First-principles data

With r²SCAN+D4, averaged at 300 K, we obtain for ScOI (scandium oxyiodide) (C2/m) a mean hole effective mass mh* of 0.79 m0.
With r²SCAN, averaged at 300 K, we obtain for Si2ON2 (disilicon dinitride oxide) (Cc) a mean hole effective mass mh* of 1.95 m0.
Calculations on Zn2P2Se6 (zinc phosphorus triselenide) (C2/m) with a calculation of effective masses (r²SCAN on HSE06+D3's structure, without spin-orbit coupling) yield a mean hole effective mass mh* of 0.58 m0, a m*_DOS,e of 0.35 m0, an electron effective mass in the lightest direction of 0.21 m0, a heaviest principal electron mass of 0.68 m0, an interband spacing to the next-higher band at the electron band edge of 0.96 eV and a hole DOS mass of 1.18 m0.
Calculations on InGa3Se4 (Pm) with r²SCAN+rVV10, averaged at 300 K yield a mean hole effective mass mh* of 0.36 m0.
Calculations on vacancy-ordered double perovskite cesium hafnium chloride with r²SCAN+rVV10, averaged at 300 K yield a mean hole effective mass mh* of 2.45 m0.
With r²SCAN+rVV10, averaged at 300 K, we obtain for KCrSnSe4 (Pm) a mean hole effective mass mh* of 0.96 m0.
Calculations on NbOI2 (niobium oxide diiodide) (C2) with r²SCAN+rVV10, averaged at 300 K yield a mean hole effective mass mh* of 2.47 m0.
As measured, GaSe (phase not stated) has a hole mass of 0.5 m_e (density-of-states, approximate value, p-type, Hall constant). Calculations on GaSe (gallium selenide) (C2/m) with r²SCAN+rVV10, averaged at 300 K yield a mean hole effective mass mh* of 0.33 m0.
Calculations on BeGeN2 (Pmc2_1) with a calculation of effective masses (r²SCAN on HSE06's structure, without spin-orbit coupling) yield a mean hole effective mass mh* of 1.03 m0, a m*_DOS,e of 0.31 m0, an electron effective mass in the lightest direction of 0.26 m0, a heaviest principal electron mass of 0.38 m0, an interband spacing to the next-higher band at the electron band edge of 1.38 eV and a hole DOS mass of 1.27 m0.
With r²SCAN+rVV10, averaged at 300 K, we obtain for Zn2SeCl2 (P-4m2) a mean hole effective mass mh* of 0.80 m0.
With a calculation of effective masses (r²SCAN on HSE06's structure, without spin-orbit coupling), we obtain for zircon-type YAsO4 (I41/amd) a mean hole effective mass mh* of 3.27 m0, a m*_DOS,e of 0.49 m0, an electron effective mass in the lightest direction of 0.47 m0, a heaviest principal electron mass of 0.51 m0, an interband spacing to the next-higher band at the electron band edge of 2.00 eV and a hole DOS mass of 5.19 m0.
With PBEsol, averaged at 300 K, we obtain for Pb2MoO5 (dilead molybdate) (C2/m) a mean hole effective mass mh* of 2.27 m0.
With r²SCAN+U, averaged at 300 K, we obtain for CaNiO2 (Fd-3m) a mean hole effective mass mh* of 1.49 m0.
With PBEsol, averaged at 300 K, we obtain for KZn4AsP2 (R-3m) a mean hole effective mass mh* of 0.50 m0.
Calculations on Ta2Ni3S8 (Pbam) with r²SCAN, averaged at 300 K yield a mean hole effective mass mh* of 2.63 m0.
Calculations on CuGa2Si2As5 (C2) with a calculation of effective masses (r²SCAN on HSE06's structure, without spin-orbit coupling) yield a mean hole effective mass mh* of 0.30 m0, a m*_DOS,e of 0.52 m0, an electron effective mass in the lightest direction of 0.14 m0, a heaviest principal electron mass of 0.23 m0, an interband spacing to the next-higher band at the electron band edge of 1.60 eV and a hole DOS mass of 0.46 m0.
Calculations on Ra3SnSe3S (Cmc2_1) with r²SCAN+rVV10, averaged at 300 K yield a mean hole effective mass mh* of 1.62 m0.
With r²SCAN+rVV10, averaged at 300 K, we obtain for PbSb2O4 (C2/m) a mean hole effective mass mh* of 1.49 m0.
With r²SCAN+rVV10, averaged at 300 K, we obtain for MnVTe2 (P-3m1) a mean hole effective mass mh* of 0.62 m0.
With r²SCAN, averaged at 300 K, we obtain for β-hafnium nitride bromide a mean hole effective mass mh* of 1.05 m0.
Calculations on SnGe2O5 (P-1) with r²SCAN, averaged at 300 K yield a mean hole effective mass mh* of 1.96 m0.
Calculations on LaCrO3 (lanthanum chromite) (Pnma) with r²SCAN, averaged at 300 K yield a mean hole effective mass mh* of 5.25 m0.
With r²SCAN+rVV10, averaged at 300 K, we obtain for In2SeS (R3m) a mean hole effective mass mh* of 0.36 m0.
Calculations on hexagonal delafossite copper scandium oxide with a calculation of effective masses (r²SCAN on HSE06's structure, without spin-orbit coupling) yield a mean hole effective mass mh* of 3.29 m0, a m*_DOS,e of 2.27 m0, an electron effective mass in the lightest direction of 1.06 m0, a heaviest principal electron mass of 1.21 m0, an interband spacing to the next-higher band at the electron band edge of 0.72 eV and a hole DOS mass of 19.70 m0.
Calculations on KCrF3 (I4/mcm) with r²SCAN+rVV10, averaged at 300 K yield a mean hole effective mass mh* of 3.41 m0.
Calculations on CsMnBr3 (cesium manganese bromide) (P6_3/mmc) with r²SCAN+U+rVV10, averaged at 300 K yield a mean hole effective mass mh* of 3.32 m0.
Calculations on Hg2AsCl (P2/m) with r²SCAN+D4, averaged at 300 K yield a mean hole effective mass mh* of 0.32 m0.
Calculations on ordered ScOI0.5Cl0.5 (P4mm) with r²SCAN+D4, averaged at 300 K yield a mean hole effective mass mh* of 0.59 m0.
With a calculation of effective masses (r²SCAN on HSE06's structure, without spin-orbit coupling), we obtain for Li2GaAlO4 (P2/m) a mean hole effective mass mh* of 2.53 m0, a m*_DOS,e of 0.51 m0, an electron effective mass in the lightest direction of 0.42 m0, a heaviest principal electron mass of 0.75 m0, an interband spacing to the next-higher band at the electron band edge of 2.60 eV and a hole DOS mass of 7.63 m0.
With r²SCAN+rVV10, averaged at 300 K, we obtain for TlAlF6 (P21/c) a mean hole effective mass mh* of 3.63 m0.
Calculations on MgTe (Fm-3m) with r²SCAN, averaged at 300 K yield a mean hole effective mass mh* of 0.59 m0.
Calculations on Lu2SnSe4 (Fd-3m) with r²SCAN+rVV10, averaged at 300 K yield a mean hole effective mass mh* of 0.60 m0.